{"formula": "stannite-type HgCu₂SiTe₄", "case": "chromium incorporated on the copper sublattice (Cr_Cu)", "xc": "HSE", "relaxation energy (electron capture at charge +1) [eV]": 0.09, "emission width at 300 K (electron capture at charge +1) [eV]": 0.16}
{"formula": "C", "sg": "Fd-3m", "case": "Cu on C's site", "xc": "DD-RSH-CAM", "relaxation energy (electron capture at charge 0) [eV]": 0.19, "mean phonon energy (electron capture at charge 0) [meV]": 102, "lower bound on the Huang Rhys factor (electron capture at charge 0)": 1.8}